Computed values

C₁₆H₂₀N₂O₈ (P1̄, triclinic) | r2SCAN+rVV10 | splitting of the top two valence bands: 0.37 eV